Tl3AgI5 (P-62c) / r2SCAN+rVV10 / computed band gap Eg: 0.96 eV
ZnC₂H₆ (P2₁/c) / r2SCAN+rVV10 / bulk elastic modulus: 11 GPa
Ga₂RhNiY (P4/nmm) / r2SCAN / Ga 4s orbital occupancy per atom: 1.2 / occupied Ga 4s band center relative to the Fermi level: -6.85 eV / Ga 4p orbital occupancy per atom: 2.3 / occupied Ga 4p band center relative to the Fermi level: -2.98 eV
Au₃CoSc₄ (P4/mmm) / r2SCAN / free-carrier plasma frequency: 5.02 eV / r.m.s. Fermi speed: 5.90 ×10⁵ m/s / electrical resistivity times electron MFP: 12.2 ×10⁻¹⁶ Ω m² / minimum plasma frequency: 3.94 eV / Drude plasma energy (maximum over directions): 5.48 eV / ρλ along the most favorable axis: 10.2 ×10⁻¹⁶ Ω m²
HgGeS (P3m1) / r2SCAN / refractive index n⊥ for polarisation normal to c: 3.487 / refractive index nc (E ∥ c): 2.989
InCa₃N₃ (Cmcm), at a temperature of 300 K / r2SCAN / size of cubic forces relative to harmonic forces in per cent for classical thermal motion: 17 / percentage contribution of four-phonon processes to the scattering of heat-carrying phonons: 7 / percentage contribution of tunneling to thermal conductivity: 6
zinc-blende ZnPo / HSE06 / computed Eg^dir: 0.54 eV
AlMn₃Ti₂ (P6₃/mmc), (101̄1)-oriented surface / r2SCAN / γ_surf: 2.12 J/m^2